crystal & symmetry & theory & remark & result \\
\hline
LiP$_{2}$VS$_{6}$ & P2/c, monoclinic & rev-vdW-DF2 & not the ground state & unit-cell volume 388.8 Å³; number of formula units Z 2 \\
FeRe$_{3}$O$_{12}$ & Fd$\bar{3}$, cubic & r2SCAN+U & - & unit cell volume (Z = 16) 5996 Å³ \\